Calculated properties

We ran time-dependent r2SCAN on CsCl-type GdAu and found that its energy of the dominant peak in the electron energy-loss spectrum from time-dependent DFT is 12.7 eV.